- Ga3Al2O6(AsO4) (space group C2/m): r2SCAN+rVV10 volume of the unit cell (Z = 4) 686.7 Å³
- GeV2S4 (space group C2/m): r²SCAN volume of the unit cell (14 atoms) 255.5 Å³